Values from experiment

## Ti
Experimental results
Sommerfeld coefficient: 3.383 mJ/(mol K²)

## U6Co
Experimental results
Sommerfeld coefficient: 126 mJ/(mol K²)

## LuRh4B4 (P42/nmc, CeCo4B4 type)
Experimental results
Sommerfeld coefficient: 26.01 mJ/(mol K²)

## Ti0.9853Fe0.0147
Experimental results
Sommerfeld coefficient: 3.8 mJ/(mol K²)

## Pt
Experimental results
Sommerfeld coefficient: 6.49 mJ/(mol K²)

## NpRh2Sn (Pnma, polycrystal, Fe3C type)
Experimental results
Sommerfeld coefficient: 107.2 mJ/(mol K²)

## Nb0.5Mo0.5 (Im-3m, bcc)
Experimental results
Sommerfeld coefficient: 2.01 mJ/(mol K²)

## BaPb0.7Bi0.3O3
Experimental results
Sommerfeld coefficient: 0.75 mJ/(mol K²)

## PuBe13 (extrapolated from high-temperature C/T vs T^2 fit, above low-temperature anomaly)
Experimental results
Sommerfeld coefficient: 220 mJ/(mol K²)

## UPt3
Experimental results
Sommerfeld coefficient: 460 mJ/(mol K²)

## Li (rough value)
Experimental results
Sommerfeld coefficient: 1.76 mJ/(mol K²)

## USn3
Experimental results
Sommerfeld coefficient: 170 mJ/(mol K²)

## UAgCu4 (from linear specific heat below 0.6 K)
Experimental results
Sommerfeld coefficient: 310.2 mJ/(mol K²)

## TiH1.99 (fct)
Experimental results
Sommerfeld coefficient: 4.46 mJ/(mol K²)

## YbAs (in 1 T field, below 1 K)
Experimental results
Sommerfeld coefficient: 220 mJ/(mol K²)

## PrRu4Sb12 (Im-3, filled skutterudite)
Experimental results
Sommerfeld coefficient: 59 mJ/(mol K²)

## Sc3NiC4
Experimental results
Sommerfeld coefficient: 7.704 mJ/(mol K²)

## U2Co3Si5
Experimental results
Sommerfeld coefficient: 230 mJ/(mol K²)

## WRe3 (I-43m, α-Mn type)
Experimental results
Sommerfeld coefficient: 17 mJ/(mol K²)

## Ba4Ir3O10 (insulator, linear term from 0.2 to 2.5 K)
Experimental results
Sommerfeld coefficient: 17 mJ/(mol K²)

## K (low temperature)
Experimental results
Sommerfeld coefficient: 2.08 mJ/(mol K²)

## Ti0.5Nb0.5
Experimental results
Sommerfeld coefficient: 10.66 mJ/(mol K²)

## YBa2Cu3O7 (fully normal state, inferred from analysis near Tc)
Experimental results
Sommerfeld coefficient: 14.9 mJ/(mol K²)

## YbSbPt (F-43m, half-Heusler, approximate low-temperature value)
Experimental results
Sommerfeld coefficient: 9000 mJ/(mol K²)

## Mo2C (α, orthorhombic, nominal composition Mo0.65C0.35)
Experimental results
Sommerfeld coefficient: 6.81 mJ/(mol K²)

## MnB2
Experimental results
Sommerfeld coefficient: 4.44 mJ/(mol K²)

## CeAl3
Experimental results
Sommerfeld coefficient: 1600 mJ/(mol K²)

## CeInCu2 (Fm-3m, cubic Heusler type, approximate, value at 1 K, 1 K)
Experimental results
Sommerfeld coefficient: 1200 mJ/(mol K²)

## CeB6 (Pm-3m, CaB6 type, low-temperature value, ordered state, zero field)
Experimental results
Sommerfeld coefficient: 300.3 mJ/(mol K²)

## NbC0.77
Experimental results
Sommerfeld coefficient: 2.11 mJ/(mol K²)

## Zr0.84Hf0.16Zn2 (Fd-3m, MgCu2 type)
Experimental results
Sommerfeld coefficient: 38.1 mJ/(mol K²)

## K
Experimental results
Sommerfeld coefficient: 1.92 mJ/(mol K²)